DFT results

| Formula | Symmetry | Method | Remark | Result |
|---|---|---|---|---|
| triclinic Au$_{2}$SbAsS$_{4}$ | P1 | PBEsol | - | unit cell volume (Z = 1) 194.3 Å³ |
| MgLaY | I4mm | PBEsol | - | volume of the conventional unit cell (6 atoms) 179.9 Å³ |
| trigonal InGa$_{3}$N$_{2}$As$_{2}$ | P3m1 | PBEsol | - | unit cell volume 140.7 Å³; number of formula units Z 1; volume per atom 17.59 Å³ |
| tetragonal HfAgSn$_{2}$ | P4/mmm | LDA | - | unit cell volume 80.44 Å³; number of formula units Z 1 |
| TiWNbC2 | R3m | r2SCAN | - | cell volume V (hexagonal axes, 15 atoms) 182.1 Å³ |
| rhombohedral CoAu$_{2}$AgIn$_{2}$ | R3m | PBEsol | doubtful: it relaxed to a cell whose proportions differ from the given one's by over 8% | cell volume (hexagonal axes) 364.7 Å³; number of atoms in the cell 18; volume per atom 20.26 Å³ |
| orthorhombic NbO$_{2}$ (niobium(IV) oxide) | Pbca | r2SCAN | - | unit-cell volume 262.3 Å³; number of formula units Z 8 |
| orthorhombic ordered GeSe$_{0.8}$Te$_{0.2}$ | Immm | PET-OMat-S (machine-learned potential) | - | unit cell volume (20 atoms) 472.9 Å³; volume per atom 23.64 Å³ |
| skutterudite rhodium triantimonide | - | r²SCAN, at 300 K with vibrations | - | cell volume 813.1 Å³; number of atoms in the cell 32 |
| rhombohedral MnSnF$_{6}$ | R$\bar{3}$ | r²SCAN+U | - | cell volume V (hexagonal axes) 347.0 Å³; number of formula units Z 3 |
| hexagonal Y$_{3}$Ge$_{5}$ | P$\bar{6}$2c | r2SCAN | - | cell volume V 343.8 Å³; number of atoms in the cell 16 |
| hexagonal Rb$_{2}$HfBr$_{6}$ | P6$_{3}$mc | r²SCAN+rVV10 | - | unit cell volume (Z = 2) 587.3 Å³ |
| Ir5Si3 | Cmcm | r2SCAN | - | conventional cell volume (Z = 4) 449.0 Å³ |
| cubic Zn$_{2}$Ge$_{3}$O$_{8}$ | P4$_{3}$32 | r2SCAN | - | cell volume (Z = 4) 554.8 Å³ |
| CsAg3S2 | P-3m1 | HSEsol | - | volume of the conventional unit cell 186.4 Å³; number of formula units Z 1 |
| XeF2 | I4/mmm | r²SCAN+rVV10 | - | volume of the conventional unit cell 121.3 Å³; number of atoms in the cell 6 |
| monoclinic LiAuP$_{2}$ | Cc | MACE-MPA-0 (machine-learned potential) | - | unit-cell volume 291.5 Å³; number of atoms in the cell 16 |
| rhombohedral Zn$_{2}$Al$_{3}$GaSe$_{8}$ | R$\bar{3}$m | HSE06 | - | volume of the conventional unit cell (hexagonal axes) 897.8 Å³; number of formula units Z 3; volume per atom 21.38 Å³ |
| hexagonal Pd$_{2}$Te | P6$_{3}$/mmc | r2SCAN | - | unit cell volume (Z = 2) 117.1 Å³; volume per atom 19.52 Å³ |
| KCrSe2 | Fd-3m | r2SCAN | - | volume of the conventional unit cell (64 atoms) 1485 Å³ |
| tetragonal MoRuHg | I4mm | r2SCAN | - | cell volume 100.3 Å³; number of formula units Z 2; volume per atom 16.72 Å³ |
| orthorhombic HfTa$_{4}$VO$_{3}$ | Pmn2$_{1}$ | PBE | - | unit cell volume 260.6 Å³; number of formula units Z 2; volume per atom 14.48 Å³ |
| scheelite-type lutetium vanadate | I4$_{1}$/a | SevenNet-0 (machine-learned potential) | - | cell volume 278.0 Å³; number of atoms in the cell 24 |
| orthorhombic NdScSe$_{3}$ | Pnma | r²SCAN+rVV10 | - | unit cell volume (Z = 4) 487.2 Å³ |
| cubic BaCl2 | Fm-3m | PBE+D3(BJ) | - | conventional cell volume 389.7 Å³; number of atoms in the cell 12; volume per atom 32.48 Å³ |
| orthorhombic SrIn$_{2}$O$_{4}$ (strontium indium oxide) | Cmcm | PBEsol | - | unit cell volume 373.4 Å³; number of formula units Z 4; volume per atom 13.34 Å³ |
| orthorhombic ordered Mg$_{0.75}$Zn$_{0.25}$S | Cmmm | PBEsol | - | unit-cell volume (16 atoms) 271.8 Å³ |
| AlNbRu6 | P4/mmm | PBEsol | - | unit-cell volume (8 atoms) 111.3 Å³; volume per atom 13.91 Å³ |
| hexagonal-diamond Ge | P63/mmc | GFN1-xTB (tight binding) | - | volume of the conventional unit cell (4 atoms) 97.37 Å³; volume per atom 24.34 Å³ |
| rhombohedral Ga$_{3}$InAlN$_{5}$ | R3m | r2SCAN | - | cell volume (hexagonal axes) 294.6 Å³; number of formula units Z 3 |
| rhombohedral Li$_{2}$PbGeCl$_{6}$ | R3 | HSE06 | - | cell volume V (hexagonal axes, Z = 3) 772.1 Å³ |
| rhombohedral CdZrO$_{3}$ (cadmium zirconate) | R$\bar{3}$ | r²SCAN+rVV10 | - | unit cell volume (hexagonal axes, Z = 6) 394.5 Å³; volume per atom 13.15 Å³ |